DFT-LDA predicts that ReFe9 (P-6m2) has a unit cell volume (Z = 1) of 101.9 Å³ and a volume per atom of 10.19 Å³.
r2SCAN-L gives SnCu7 (Fm-3m) a unit cell volume (Z = 4) of 417.2 Å³ and a volume per atom of 13.04 Å³.
r2SCAN meta-GGA gives Al3Os2MnGe2 (P4/mmm) a unit cell volume (8 atoms) of 110.2 Å³ and a volume per atom of 13.78 Å³.
PET-MAD-S 1.6+D3(BJ) (machine-learned potential) gives CIN (R3m) a unit cell volume (hexagonal axes) of 227.5 Å³ and a number of formula units Z of 3.
DFT-LDA predicts that ScPt5Ge (P4/mmm) has a unit cell volume of 108.6 Å³, a number of atoms in the cell of 7 and a volume per atom of 15.51 Å³.
DFT-LDA gives ZrS3 (P21/m) a unit cell volume (8 atoms) of 156.2 Å³.
r2SCAN+U gives SnCu2RbF8 (P-1) a unit cell volume of 187.2 Å³ and a number of atoms in the cell of 12.
MACE-MPA-0 (machine-learned potential) predicts that Au5Fe2Si (Pbam) (remark: not the ground state; doubtful: it relaxed to a cell whose proportions differ from the given one's by over 8%) has a unit cell volume (16 atoms) of 263.3 Å³ and a volume per atom of 16.46 Å³.
r2SCAN meta-GGA gives V2CrCsO7 (P2/c) a unit cell volume of 292.6 Å³ and a number of atoms in the cell of 22.
r2SCAN meta-GGA gives rock-salt indium phosphide (Fm-3m) a unit cell volume (Z = 4) of 166.1 Å³.
r2SCAN meta-GGA gives GaAsS4 (I-4) a unit cell volume (Z = 2) of 289.6 Å³.
HSE06 hybrid DFT gives Fe2Na2OS2 (I4/mmm) a unit cell volume of 231.0 Å³ and a number of atoms in the cell of 14.
PET-OMAD-S (machine-learned potential) gives SnSi4 (Imm2) a unit cell volume of 449.6 Å³, a number of atoms in the cell of 20 and a volume per atom of 22.48 Å³.
DFT (PBE) predicts that Ta8Si7C (Fm-3m) has a unit cell volume of 1056 Å³, a number of atoms in the cell of 64 and a volume per atom of 16.50 Å³.
r2SCAN+D3(BJ)-ATM predicts that In7As2Bi5 (R3m) has a unit cell volume (hexagonal axes, 42 atoms) of 1473 Å³ and a volume per atom of 35.06 Å³.
r2SCAN+U predicts that V4O3F9 (P1) has a unit cell volume of 400.6 Å³ and a number of atoms in the cell of 32.